## AmCs2Cl4 (space group I4/mmm, #139)
r²SCAN+rVV10 results
other spins edge below the valence band top: 4.55 eV
other spins edge above the conduction band bottom: 0.17 eV